ThTeS (space group Pnma) was studied in r2SCAN+rVV10, where its mean Bader charge (Th) equals 2.21 e, its mean Bader charge (Te) equals -0.99 e and its mean Bader charge (S) equals -1.22 e.
Within r2SCAN+U+rVV10, Cl4 Cs1 Fe1 Rb1 (space group P-1, triclinic) is found to have a mean Bader charge (Cs) of 0.88 e, a mean Bader charge (Rb) of 0.86 e, a mean Bader charge (Fe) of 1.28 e and a mean Bader charge (Cl) of -0.76 e.
Ag1 Ga5 Y6 (space group Cmmm, orthorhombic) was studied in r2SCAN, where its mean Bader charge (Y) equals 1.49 e, its mean Bader charge (Ag) equals -1.28 e and its mean Bader charge (Ga) equals -1.53 e.
B4 Rh6 Sc1 Sr1 (space group Pmmm, orthorhombic) was studied in r2SCAN, where its mean Bader charge (Sr) equals 1.32 e, its mean Bader charge (Sc) equals 1.57 e, its mean Bader charge (Rh) equals -0.45 e and its mean Bader charge (B) equals -0.05 e.
P4O3S6 (space group P21/m) was studied in r2SCAN+rVV10, where its mean Bader charge (P) equals 2.32 e, its mean Bader charge (O) equals -1.58 e and its mean Bader charge (S) equals -0.76 e.
Cu1 Fe2 Ni6 (space group C2/m, monoclinic) was studied in r2SCAN, where its mean Bader charge (Fe) equals 0.49 e, its mean Bader charge (Ni) equals -0.15 e and its mean Bader charge (Cu) equals -0.09 e.
Within r2SCAN+U, Ag2 Br9 Cs3 Pu1 (space group P-3m1, trigonal) is found to have a mean Bader charge (Cs) of 0.88 e, a mean Bader charge (Ag) of 0.60 e, a mean Bader charge (Pu) of 1.97 e and a mean Bader charge (Br) of -0.64 e.
Cu2 O5 Pt1 (space group C2/c, monoclinic) was studied in r2SCAN+U, where its mean Bader charge (Cu) equals 1.34 e, its mean Bader charge (Pt) equals 1.84 e and its mean Bader charge (O) equals -0.90 e.
Within r2SCAN, KNaOsO4 (space group I-4) is found to have a mean Bader charge (K) of 0.88 e, a mean Bader charge (Na) of 0.90 e, a mean Bader charge (Os) of 2.22 e and a mean Bader charge (O) of -1.00 e.
CsInF4·2H2O (space group C2/c, monoclinic) was studied in r2SCAN, where its mean Bader charge (Cs) equals 0.93 e, its mean Bader charge (In) equals 2.16 e, its mean Bader charge (O) equals -1.30 e, its mean Bader charge (H) equals 0.67 e and its mean Bader charge (F) equals -0.79 e.
C10H8Cl2N2S2Si (space group P-1, triclinic) was studied in r2SCAN+rVV10, where its mean Bader charge (N) equals -1.52 e, its mean Bader charge (H) equals 0.11 e, its mean Bader charge (Si) equals 2.90 e, its mean Bader charge (C) equals 0.16 e, its mean Bader charge (S) equals -0.37 e and its mean Bader charge (Cl) equals -0.77 e.
Sr(OH)Cl·4H2O (space group P-1, triclinic) was studied in r2SCAN+rVV10, where its mean Bader charge (Sr) equals 1.69 e, its mean Bader charge (O) equals -1.28 e, its mean Bader charge (H) equals 0.61 e and its mean Bader charge (Cl) equals -0.79 e.
ordered AuBSe0.5S1.5 (space group C2, monoclinic) was studied in r2SCAN, where its mean Bader charge (Au) equals 0.19 e, its mean Bader charge (B) equals 1.36 e, its mean Bader charge (Se) equals -0.39 e and its mean Bader charge (S) equals -0.90 e.
C6H9ClN4O5 (space group P-1, triclinic) was studied in r2SCAN+rVV10, where its mean Bader charge (C) equals 0.33 e, its mean Bader charge (H) equals 0.39 e, its mean Bader charge (O) equals -1.09 e, its mean Bader charge (N) equals -0.84 e and its mean Bader charge (Cl) equals 3.32 e.
As1 Bi3 O7 (space group P-1, triclinic) was studied in r2SCAN, where its mean Bader charge (Bi) equals 1.96 e, its mean Bader charge (As) equals 2.85 e and its mean Bader charge (O) equals -1.25 e.
Ag2 Ca6 Mg1 (space group Immm, orthorhombic) was studied in r2SCAN, where its mean Bader charge (Ca) equals 1.14 e, its mean Bader charge (Mg) equals -2.15 e and its mean Bader charge (Ag) equals -2.33 e.
Within r2SCAN+rVV10, C10H12IN3 (space group P-1, triclinic) is found to have a mean Bader charge (C) of 0.12 e, a mean Bader charge (H) of 0.09 e, a mean Bader charge (N) of -0.53 e and a mean Bader charge (I) of -0.72 e.
Ca1 Cu1 O2 (space group Cmmm, orthorhombic) was studied in r2SCAN, where its mean Bader charge (Ca) equals 1.57 e, its mean Bader charge (Cu) equals 1.00 e and its mean Bader charge (O) equals -1.28 e.
Within r2SCAN+rVV10, Be1 Hg1 Te2 (space group P-4m2, tetragonal) is found to have a mean Bader charge (Hg) of 0.15 e, a mean Bader charge (Be) of 1.55 e and a mean Bader charge (Te) of -0.85 e.
Cr8 Mn1 Te16 Zn3 (space group R3m, rhombohedral) was studied in r2SCAN+rVV10, where its mean Bader charge (Zn) equals 0.59 e, its mean Bader charge (Mn) equals 0.94 e, its mean Bader charge (Cr) equals 1.04 e and its mean Bader charge (Te) equals -0.69 e.
Within r2SCAN+rVV10, RbK2TlI4 (space group P2/m) is found to have a mean Bader charge (Rb) of 0.82 e, a mean Bader charge (K) of 0.83 e, a mean Bader charge (Tl) of 0.61 e and a mean Bader charge (I) of -0.77 e.
Within r2SCAN, Ga3 Sc2 Zr1 (space group Cmmm, orthorhombic) is found to have a mean Bader charge (Sc) of 1.35 e, a mean Bader charge (Zr) of 1.02 e and a mean Bader charge (Ga) of -1.24 e.
C6H4BF3O2 (space group P-1, triclinic) was studied in r2SCAN+rVV10, where its mean Bader charge (C) equals 0.19 e, its mean Bader charge (H) equals 0.37 e, its mean Bader charge (B) equals 2.31 e, its mean Bader charge (O) equals -1.44 e and its mean Bader charge (F) equals -0.68 e.
As4 Ca1 Fe4 Rb1 (space group P4/mmm, tetragonal) was studied in r2SCAN, where its mean Bader charge (Rb) equals 0.78 e, its mean Bader charge (Ca) equals 1.47 e, its mean Bader charge (Fe) equals 0.52 e and its mean Bader charge (As) equals -1.08 e.